Computed values

With DFT (PBE), we obtain for InHg in R-3m a volume of the conventional unit cell (hexagonal axes) of 164.0 Å³ and a number of atoms in the cell of 6.
With Stillinger-Weber (force field), we obtain for ZnHgSSe in R3m a unit cell volume (hexagonal axes) of 288.1 Å³ and a number of formula units Z of 3.
With hybrid DFT (HSE06), we obtain for Re<sub>2</sub>Hg<sub>3</sub>O<sub>8</sub>S<sub>2</sub> in I2<sub>1</sub>3 a cell volume V (60 atoms) of 1289 Å³.
Calculations on tetragonal ZrTaTi₂Ge₂ in P4mm with PET-OMat-S (machine-learned potential) yield a cell volume (6 atoms) of 103.5 Å³ and a volume per atom of 17.25 Å³.
With DFT (PBEsol), we obtain for Zr<sub>2</sub>CN in P4/mmm a volume of the conventional unit cell (4 atoms) of 49.02 Å³ and a volume per atom of 12.26 Å³.
Calculations on TiO2 in P42/nmc with DFT-LDA yield a unit cell volume of 55.78 Å³ and a number of formula units Z of 2.
Calculations on AlPbO<sub>3</sub> in Pm-3m with rSCAN yield a cell volume V (5 atoms) of 52.68 Å³ and a volume per atom of 10.54 Å³.
With DFT (PBEsol), we obtain for Zr2AlC in C2/m a cell volume (Z = 2) of 135.3 Å³.
With DFT (PBEsol), we obtain for AgWZr in P4/nmm (remark: doubtful: the cell's symmetry or starting geometry may have kept it from a lower structure) a unit cell volume (Z = 2) of 109.0 Å³.
With DFT (PBEsol), we obtain for Ba2AsTaO6 in Fm-3m a cell volume V (40 atoms) of 561.9 Å³ and a volume per atom of 14.05 Å³.
With DFT (r2SCAN), we obtain for Zn<sub>2</sub>Mg<sub>3</sub>Ba in P6/mmm a volume of the unit cell (18 atoms) of 450.2 Å³ and a volume per atom of 25.01 Å³.
Calculations on Si2CN4 in Aea2 with DFT-LDA yield a cell volume of 368.0 Å³ and a number of atoms in the cell of 28.
Calculations on ZrMg<sub>4</sub>Pr in P4/nmm with DFT (r2SCAN) yield a unit cell volume (Z = 2) of 290.5 Å³.
With hybrid DFT (HSE06), we obtain for AuIrV<sub>6</sub> in Pm-3 a cell volume V (8 atoms) of 108.9 Å³ and a volume per atom of 13.61 Å³.
With DFT (r2SCAN), we obtain for zircon ThGeO<sub>4</sub> a cell volume of 345.4 Å³, a number of atoms in the cell of 24 and a volume per atom of 14.39 Å³.
Calculations on PtRh<sub>2</sub>YB in P4/mmm with DFT (r2SCAN) yield a cell volume V of 74.54 Å³ and a number of formula units Z of 1.
Calculations on Ca<sub>4</sub>S<sub>3</sub>O in Pm-3m with DFT (PBEsol) yield a cell volume V (Z = 1) of 164.5 Å³.
With DFT (r2SCAN), we obtain for HfFeIrIn in F-43m a cell volume (16 atoms) of 255.2 Å³ and a volume per atom of 15.95 Å³.
With r2SCAN+rVV10, we obtain for tetragonal CsInI₂ in P4/mmm a volume of the conventional unit cell (4 atoms) of 164.6 Å³.
With DFT (PBE), we obtain for CdPt<sub>2</sub>YP in P4/nmm a unit-cell volume of 197.8 Å³ and a number of formula units Z of 2.
Calculations on Al<sub>3</sub>Mo<sub>2</sub> in C2/m with DFT (r2SCAN) yield a unit cell volume of 150.5 Å³, a number of atoms in the cell of 10 and a volume per atom of 15.05 Å³.
With DFT (PBE), we obtain for LiSi2 in P-3m1 a volume of the conventional unit cell of 55.36 Å³, a number of formula units Z of 1 and a volume per atom of 18.45 Å³.
With DFT (r2SCAN), we obtain for MoW<sub>7</sub> in P-4m2 a volume of the conventional unit cell of 128.8 Å³ and a number of formula units Z of 1.
With hybrid DFT (HSE06), we obtain for PbSnCd<sub>2</sub>PSb<sub>3</sub> in P1 a cell volume (8 atoms) of 264.3 Å³.